crystal, space group, system, functional, remark, result
LaNi3In6, Pmmn, -, DFT-r2SCAN, -, unscreened plasma energy of the conduction electrons 3.70 eV; unscreened plasma energy (minimum over polarisation directions) 2.64 eV; lowest plasmon frequency 12.38 eV; Q_LSP (−ε′/ε″) at 633 nm 0.01; solar-weighted absorptance of an optically thick sample 41 %; daylight transmission at 10 nm thickness 23 %
F6Li2Zr, P-31m, 300 K, DFT-r2SCAN, -, median MFP of heat-carrying phonons 6.6 nm; median heat-carrier speed 2.8 km/s; median relaxation time τ of the heat carriers 2.7 ps
Al3Hf on amorphous Al2O3, -, -, DFT-r2SCAN, a learned potential made the glass, work function Φ of the detached electrode 4.076 eV; unrelaxed work of separation 1.534 J/m2
tetragonal MnPd(001) on top of fcc Cu(100), -, -, r2SCAN+rVV10, -, work of separation W_sep 3.07 J/m2; minimum interfacial distance 2.40 Å; contact potential difference Φ(MnPd) − Φ(Cu) 0.0254 eV
Ni12P7U2, P-6, -, DFT-r2SCAN, -, D(E_F) with spin-orbit interaction 0.72 per eV per atom
Ca3Rh8In, Cm, "neutral Ca-on-Rh antisite (site 4 of 4), 36-atom cell", BEEF-vdW, -, density of electronic states g(E) within roughly 0.4 eV on either side of the Fermi level 0.920 states/eV per atom
LaN4PZn2, I-42m, 600 K, DFT-r2SCAN, -, κ_L along a in a single 100 nm grain 3.3 W m⁻¹ K⁻¹; intragranular κ_lat along the b axis (grain size 100 nm) 3.3 W m⁻¹ K⁻¹; lattice thermal conductivity along the c axis within a single 100 nm grain 2.3 W m⁻¹ K⁻¹
AgCu2S4Sb, I-42m, "Cu-on-Sb antisite, optimal growth conditions for forming the defect", r2SCAN with HSE06 band edges, further charges may be stable, formation energy in the -2 charge state with the Fermi level at the valence band maximum 2.05 eV; formation energy in the -3 charge state with the Fermi level at the valence band maximum 3.26 eV
MoW, P-1, -, DFT-r2SCAN, "metallic, and in good metals electrons carry most of the heat", B/G 2.06; longitudinal elastic wave velocity (v_l) 5.75 km/s; speed of sound (transverse waves) 3.12 km/s; average sound velocity 3.48 km/s; Debye temp. 413 K; glass limit of κ_lat 1.1 W m⁻¹ K⁻¹
InSb, P4/nmm, lattice fixed to that of InBi, DFT (LDA), -, lowest ω_opt(Γ) (< 0 if imaginary) 43.96 cm-1
B4Co2Mo, Immm, -, DFT-r2SCAN, -, elastic tensor component C11 583 GPa; elastic tensor component C12 190 GPa; elastic tensor component C13 182 GPa; elastic tensor component C22 554 GPa; elastic tensor component C23 183 GPa; elastic tensor component C33 656 GPa
CsI6NaSn, P312, -, r2SCAN+rVV10, -, average Cs Bader charge 0.84 e; average Na Bader charge 0.86 e; average Sn Bader charge 1.37 e; average I Bader charge -0.51 e
Ba8Ga2Ge, C2/m, -, DFT-r2SCAN, "metallic, and in good metals electrons carry most of the heat", B/G 1.81; longitudinal elastic wave velocity (v_l) 2.29 km/s; speed of sound (transverse waves) 1.29 km/s; average sound velocity 1.44 km/s; Debye temp. 122 K; glass limit of κ_lat 0.22 W m⁻¹ K⁻¹
VFe2Ir, P4/mmm, -, DFT-r2SCAN, -, crystal density 11.5 g cm⁻³
MgO2Sr, I41/amd, -, PBEsol+D3(BJ), -, mean atomic volume 13.2 Å³/atom
C16H16S2, P21/c, -, r2SCAN+rVV10 shifted to the HSE06 gap, -, long-wavelength limit of the optical refractive index n_∞ 1.85; electronic contribution to the dielectric constant 3.41; refractive index n (λ = 589 nm) 1.91; birefringence in the long-wavelength limit 0.218; Δn at 589 nm 0.261; V-number 16
matlockite-type ClGdO, -, -1.5% axial strain in the [001] direction, HSE06+BSE, doubtful, exciton binding energy (lowest direct state) 0.875 eV; lowest bright exciton energy 5.289 eV; refractive index n at 589 nm with electron-hole interaction 2.029
CaIn3N4, P-43m, (310)-oriented surface, r2SCAN+rVV10, -, E_surf 1.26 J/m2
Al2C2NbTi3, P3m1, "(10-11)-oriented surface, top layer half a plane of C, then Al, Ti and Ti", DFT-r2SCAN, -, work function φ 4.34 eV
Bi2Fr2InK, Ibam, -, r2SCAN+rVV10, -, formation energy per atom -0.52 eV atom⁻¹
CuInSc, Pmma, -, DFT-r2SCAN, -, 3d-projected electron count per Sc site in the occupied bands 1.9; mean energy of the filled scandium 3d states measured from the Fermi level -1.85 eV; 3d-projected electron count per Cu site in the occupied bands 9.7; mean energy of the filled copper 3d states measured from the Fermi level -3.55 eV; 5s-projected electron count per In site in the occupied bands 1.2; mean energy of the filled indium 5s states measured from the Fermi level -6.07 eV
Be2SSe, P-4m2, -, DFT-r2SCAN, -, NLO coefficient d_powder 2.66 pm/V; maximum SHG coefficient d for parallel pump and harmonic polarizations 3.63 pm/V; Miller's delta 0.034 pm/V
Co2ScSn, P63/mmc, -, DFT-r2SCAN, -, mean Bader atomic volume of scandium 10.8 Å3; mean Bader atomic volume of cobalt 15.2 Å3; mean Bader atomic volume of tin 21.5 Å3
GeS2Sn, Pmc21, 600 K, r2SCAN+rVV10, -, "median phonon group velocity (heat-carrying modes, κ_max direction) 1.5 km/s; median phonon lifetime (heat-carrying modes, κ_max direction) 3.0 ps"